{"formula": "Ga5Sb3Te3", "sg": "Pmm2", "xc": "r²SCAN", "unit-cell volume (11 atoms) [Å³]": 336.3, "volume per atom [Å³]": 30.57}
{"formula": "In5Sb3Bi2", "sg": "R3m, rhombohedral", "xc": "GGA-PBE", "unit cell volume (hexagonal axes, Z = 3) [Å³]": 1139}
{"formula": "ThBeAsN", "sg": "R-3m", "xc": "HSE06+D3", "cell volume (hexagonal axes, Z = 6) [Å³]": 403.7, "volume per atom [Å³]": 16.82}
{"formula": "BiGaZrO5", "sg": "I4/mmm", "xc": "r2SCAN+rVV10", "volume of the conventional unit cell [Å³]": 475.5, "number of formula units Z": 4}
{"formula": "ordered Si0.1Ge0.9", "sg": "Imm2, orthorhombic", "xc": "SevenNet-l3i5 (machine-learned potential)", "unit cell volume (20 atoms) [Å³]": 467.5, "volume per atom [Å³]": 23.38}
{"formula": "KCN", "sg": "Cc, monoclinic", "xc": "LDA", "unit cell volume [Å³]": 247.2, "number of atoms in the cell": 12, "volume per atom [Å³]": 20.60}
{"formula": "B2 PdAl", "xc": "MS2", "unit cell volume [Å³]": 28.40, "number of atoms in the cell": 2}
{"formula": "In5GaAs2Sb4", "sg": "P3m1, trigonal", "xc": "GGA-PBEsol", "unit cell volume [Å³]": 378.5, "number of formula units Z": 1, "volume per atom [Å³]": 31.54}
{"formula": "CsZn4BiAs2", "sg": "P4/mmm, tetragonal", "xc": "HISS+SOC", "unit cell volume [Å³]": 204.2, "number of atoms in the cell": 8, "volume per atom [Å³]": 25.52}
{"formula": "V2RhPt3", "sg": "Pmm2, orthorhombic", "xc": "r2SCAN+SOC", "unit cell volume [Å³]": 85.02, "number of atoms in the cell": 6}
{"formula": "LaCuMo2O6", "sg": "P4/mmm, tetragonal", "xc": "CHGNet 0.3.0 (machine-learned potential)", "unit cell volume [Å³]": 130.7, "number of formula units Z": 1}
{"formula": "RbCrVO3F3", "sg": "Pnma, orthorhombic", "xc": "r2SCAN+U", "unit cell volume (Z = 4) [Å³]": 495.4, "volume per atom [Å³]": 13.76}
{"formula": "Lu3AlN", "sg": "Pm-3m, cubic", "xc": "LDA", "volume of the unit cell [Å³]": 93.01, "number of formula units Z": 1}
{"formula": "Po3Se", "sg": "Im-3m, cubic", "xc": "WC", "unit cell volume (8 atoms) [Å³]": 264.6, "volume per atom [Å³]": 33.08}
{"formula": "Bi2P2Te2S", "sg": "P2/m, monoclinic", "xc": "SevenNet-l3i5 (machine-learned potential)", "remark": "doubtful: it relaxed to a cell whose proportions differ from the given one's by over 8%", "cell volume (Z = 2) [Å³]": 404.3, "volume per atom [Å³]": 28.88}
{"formula": "CdHg2Te3", "sg": "Cm", "xc": "Stillinger-Weber (force field)", "unit cell volume (24 atoms) [Å³]": 811.0}
{"formula": "Sr3Fe2O4F2", "sg": "I4/mmm, tetragonal", "xc": "GGA-PBEsol", "unit cell volume [Å³]": 293.8, "number of atoms in the cell": 22}
{"formula": "Ir2InGa2", "sg": "Pcca, orthorhombic", "xc": "r²SCAN", "volume of the conventional unit cell (20 atoms) [Å³]": 331.0}
{"formula": "Ta3Sn", "sg": "Pm-3n, cubic", "xc": "vdW-DF3-opt1", "conventional cell volume [Å³]": 146.4, "number of atoms in the cell": 8}
{"formula": "NbMoRuC", "sg": "P-6m2, hexagonal", "xc": "HSEsol", "cell volume (8 atoms) [Å³]": 102.7}
{"formula": "Cu5CoPt2Ni6", "sg": "Cm", "xc": "EAM (force field)", "volume of the conventional unit cell (28 atoms) [Å³]": 322.7}
{"formula": "FeCo3Ni3", "sg": "P63/m, hexagonal", "xc": "EAM (force field)", "unit cell volume (14 atoms) [Å³]": 155.4}
{"formula": "ordered Mg0.25Cd0.25Zn0.5O", "sg": "I-42m, tetragonal", "xc": "PET-MAD-S 1.6+D3(BJ) (machine-learned potential)", "conventional cell volume (16 atoms) [Å³]": 202.0, "volume per atom [Å³]": 12.62}
{"formula": "MnP2O7", "sg": "P21, monoclinic", "xc": "r2SCAN+U", "unit cell volume [Å³]": 238.2, "number of formula units Z": 2, "volume per atom [Å³]": 11.91}